Computed values

BaC2O4·2H2O (P21/c) | r²SCAN+rVV10 | F_vib(50 K): 164 meV per atom | F_vib(100 K): 163 meV per atom | F_vib(200 K): 155 meV per atom | F_vib(298 K): 141 meV per atom | F_vib(600 K): 73 meV per atom | F_vib(1000 K): -59 meV per atom
Co2IrNb (Fm-3m) | GGA-PBEsol | ΔHf: 0.0 eV per atom
Co4MnPt (P2/m), [100] axis strained uniaxially by +3% | MACE-MPA-0 (machine-learned potential) | V/N: 13 Å3/atom
C2H5N3S2 (P21) | r²SCAN+rVV10 | effective mass of electrons at an angle of 5° to the crystallographic c axis: 2.2 mₑ | electron m* (∥ b): 6.8 mₑ | effective electron mass at 5° to the a* axis: 17 mₑ
NiS2Se4Ta2 (C2/m) | r²SCAN+rVV10 | second-order elastic constant C46: -3.0 GPa
indium metal (I4/mmm), [110] axis strained uniaxially by -0.8% | HISS | calculated electronic band gap: 0.0 eV [experimental value: unstrained In (I4/mmm): band gap 0 eV (a metal, no gap)]
Cu2Ga2SSe3 (C2), at p = 1 GPa | PET-OMat-S+D3(BJ) (machine-learned potential) | lowest q = 0 optical phonon frequency ν_opt (minus sign if imaginary): 52.51 cm^-1
Sc2O2Se (P63/mmc), holes | HSE06+SOC | maximum S²σ/τ at room temperature: 5.3 ×10¹⁰ W/(m K² s) | maximum S²σ/τ at 600 K: 15 ×10¹⁰ W/(m K² s) | maximum S²σ/τ at 900 K: 30 ×10¹⁰ W/(m K² s)